Calculated properties

With r2SCAN, we obtain for MgCuP2O7 (space group P-1) an electron density of states mass of 15 m_e, an effective density of conduction states at 300 K of 1.4e+21 per cm³, a distance to the next conduction band of its spin of 0.02 eV, a hole mass of 8.3 m_e, a hole density of states mass of 7.5 m_e and an effective density of valence states at 300 K of 5.1e+20 per cm³.
Calculations on C14H13BN6ORuS (space group P-1) with r²SCAN+rVV10 yield a mean Bader charge (Ru) of 1.12 e, a mean Bader charge (B) of 2.20 e, a mean Bader charge (C) of 0.21 e, a mean Bader charge (O) of -1.23 e, a mean Bader charge (N) of -0.93 e and a mean Bader charge (H) of 0.03 e.